TiP$_4$ in C2/c by r2SCAN meta-GGA → elastic constant (C46) -0.9 GPa
AuGaTe$_3$ in P$\bar{1}$ by r2SCAN+rVV10 → elastic constant (C24) 22.5 GPa, elastic constant (C25) -1.6 GPa, elastic constant (C26) 1.0 GPa, elastic constant (C34) 9.5 GPa, elastic constant (C35) -2.5 GPa, elastic constant (C36) 3.1 GPa
Sc2RhGa in P4/mmm by r2SCAN meta-GGA → elastic constant (C11) 147 GPa, elastic constant (C12) 103 GPa, elastic constant (C13) 89.7 GPa, elastic constant (C33) 137 GPa, elastic constant (C44) 62.6 GPa, elastic constant (C66) 61.1 GPa
C$_3$H$_5$LiO$_2$ in P2$_1$/c by r2SCAN+rVV10 → elastic constant (C11) 20.9 GPa, elastic constant (C12) 9.5 GPa, elastic constant (C13) 9.8 GPa, elastic constant (C22) 34.3 GPa, elastic constant (C23) 10.1 GPa, elastic constant (C33) 17.2 GPa
SnO in Pca2$_1$ by r2SCAN+rVV10 → elastic constant (C11) 55.8 GPa, elastic constant (C12) 4.5 GPa, elastic constant (C13) 2.6 GPa, elastic constant (C22) 31.9 GPa, elastic constant (C23) 14.1 GPa, elastic constant (C33) 50.4 GPa
AgZnVO$_4$ in I$\bar{4}$ by r2SCAN meta-GGA → elastic constant (C11) 79.9 GPa, elastic constant (C12) 48.6 GPa, elastic constant (C13) 59.2 GPa, elastic constant (C33) 82.6 GPa, elastic constant (C44) 17.1 GPa, elastic constant (C66) 16.5 GPa
Sb$_3$Se$_4$ in C2/m by r2SCAN+rVV10 → elastic constant (C11) 51.8 GPa, elastic constant (C12) 28.4 GPa, elastic constant (C13) 14.2 GPa, elastic constant (C22) 86.8 GPa, elastic constant (C23) 27.5 GPa, elastic constant (C33) 35.3 GPa
CuMnP2O7 in C2 by r2SCAN+U (remark: elastically unstable) → elastic constant (C44) 7.4 GPa, elastic constant (C55) 60.1 GPa, elastic constant (C66) 2.5 GPa, elastic constant (C15) 26.8 GPa, elastic constant (C25) 26.8 GPa, elastic constant (C35) 38.7 GPa
3R-YCuO$_2$ by r2SCAN meta-GGA → elastic constant (C11) 192 GPa, elastic constant (C12) 68.3 GPa, elastic constant (C13) 93.2 GPa, elastic constant (C33) 288 GPa, elastic constant (C44) 14.5 GPa, elastic constant (C14) -2.1 GPa
Zn$_4$V$_2$O$_9$ in P$\bar{3}$c1 by r2SCAN meta-GGA → elastic constant (C11) 291 GPa, elastic constant (C12) 156 GPa, elastic constant (C13) 97.5 GPa, elastic constant (C33) 283 GPa, elastic constant (C44) 31.9 GPa, elastic constant (C14) 15.7 GPa
C$_3$H$_{10}$ClN$_3$S in P$\bar{1}$ by r2SCAN+rVV10 → elastic constant (C11) 33.1 GPa, elastic constant (C12) 12.6 GPa, elastic constant (C13) 14.9 GPa, elastic constant (C22) 34.7 GPa, elastic constant (C23) 8.1 GPa, elastic constant (C33) 34.3 GPa
MoO(PO$_4$) in Cc by r2SCAN+U → elastic constant (C11) 250 GPa, elastic constant (C12) 38.1 GPa, elastic constant (C13) 80.6 GPa, elastic constant (C22) 69.5 GPa, elastic constant (C23) 15.9 GPa, elastic constant (C33) 124 GPa